Simulation summary

When ZrWSe4 (space group P2/m, #10) is calculated with rVV10, the average W-site bond length (6 nearest neighbors) is 2.614 Å.
When eta2-CuAl (space group C2/m, #12) (evaluated at temperature T = 600 K) is calculated with r2SCAN, the 50% thermal conductivity accumulation frequency is 61 1/cm and the 90% thermal conductivity accumulation frequency is 140 1/cm.